DFT results

IrSi [P213] by HSE06, intrinsic part, bands filled at 300 K -> spin Hall conductivity (HSE06) 33 ħ/e S/cm, SHC for spin along the spin-current direction (HSE06) 28 ħ/e S/cm